- PbBi2S4 [Cmcm]: HSE06 onset of strong absorption (10 per μm) 2.140 eV, reflectance at 589 nm 42.39 %, refractive index at 589 nm 4.696, refractive index at 193 nm 0.995, extinction coefficient at 193 nm 2.024
- monoclinic digallium trisulfide: HSE06 onset of strong absorption (10 per μm) 4.396 eV, reflectance at 589 nm 16.60 %, refractive index at 589 nm 2.375, extinction coefficient at 589 nm 0.000, refractive index at 193 nm 2.717, extinction coefficient at 193 nm 1.492
- lutetium sesquisulfide (Lu2S3) [Pnma]: r2SCAN+D3(BJ) onset of strong absorption (10 per μm) 2.658 eV, reflectance at 589 nm 26.88 %, refractive index at 589 nm 3.140, refractive index at 193 nm 2.650, extinction coefficient at 193 nm 2.152
- ordered Cd0.5Zn0.5SiO3 [P3m1]: HSE06 onset of strong absorption (10 per μm) 4.212 eV, reflectance at 589 nm 10.91 %, refractive index at 589 nm 1.984, extinction coefficient at 589 nm 0.058, refractive index at 193 nm 2.044, extinction coefficient at 193 nm 0.375
- bismuth orthogermanate (Bi4Ge3O12) [I4/mmm]: SCAN onset of strong absorption (10 per μm) 3.924 eV, reflectance at 589 nm 19.23 %, refractive index at 589 nm 2.562, extinction coefficient at 589 nm 0.000, refractive index at 193 nm 2.426, extinction coefficient at 193 nm 1.522; vs measured: Bi4Ge3O12 (I-43d): refractive index 2.15 (undoped)
- LaMoN3 [Ama2]: DD-r2SCANH onset of strong absorption (10 per μm) 2.949 eV, reflectance at 589 nm 25.14 %, refractive index at 589 nm 3.010, extinction coefficient at 589 nm 0.042, refractive index at 193 nm 2.468, extinction coefficient at 193 nm 1.667